Computed values

| crystal | space group | method | remark | result |
|---|---|---|---|---|
| Hg<sub>4</sub>PbSeTe<sub>4</sub> | No. 160 | r²SCAN | - | cell volume V (hexagonal axes, 30 atoms) 1095 Å³ |
| C2H6AlCl3Se | Pbcm, no. 57 | r²SCAN+rVV10 | - | volume of the unit cell 790.9 Å³; number of atoms in the cell 52 |
| Fe3AsP2 | P21/c | r²SCAN | - | cell volume 291.6 Å³; number of atoms in the cell 24 |
| Sn<sub>7</sub>Y<sub>3</sub> | No. 65 | r²SCAN | - | conventional cell volume (Z = 2) 523.0 Å³ |
| BiGaO<sub>3</sub> | No. 148 | PBEsol | doubtful: it relaxed to a cell whose proportions differ from the given one's by over 8% | cell volume (hexagonal axes) 438.4 Å³; number of formula units Z 6 |
| BiLaNa<sub>2</sub>S<sub>3</sub>Te | No. 6 | PET-OMat-S (machine-learned potential) | - | unit-cell volume (8 atoms) 219.3 Å³ |
| HfZrS4 | P-3m1 | LDA | - | unit cell volume 125.7 Å³; number of atoms in the cell 6; volume per atom 20.94 Å³ |
| SiGe11 | P3m1 | GFN1-xTB (tight binding) | - | cell volume V 289.6 Å³; number of formula units Z 1 |
| CaIn<sub>2</sub>Si<sub>2</sub> | No. 164 | SCAN | - | unit cell volume 120.9 Å³; number of atoms in the cell 5 |
| Ag<sub>2</sub>TiV<sub>3</sub>Zr<sub>6</sub> | No. 65 | PBEsol | doubtful | cell volume 892.8 Å³; number of formula units Z 4 |
| C<sub>2</sub>NbTa | No. 123 | PBE | - | conventional cell volume 44.91 Å³; number of formula units Z 1 |
| GeSn | No. 194 | PBE | - | cell volume V 100.5 Å³; number of atoms in the cell 4 |
| Zr4PtCu | Cmmm | MACE-MPA-0 (machine-learned potential) | - | conventional cell volume (12 atoms) 237.0 Å³; volume per atom 19.75 Å³ |
| Sb<sub>3</sub>Ti<sub>5</sub>Zn | No. 193 | PBE | - | volume of the unit cell 322.9 Å³; number of formula units Z 2 |
| BiSe<sub>5</sub>Sr<sub>2</sub>Y | No. 62 | r²SCAN+rVV10 | - | cell volume V (36 atoms) 1049 Å³ |
| Ag<sub>2</sub>Cu<sub>4</sub>Ni | No. 160 | r²SCAN | - | volume of the unit cell (hexagonal axes, 21 atoms) 275.0 Å³ |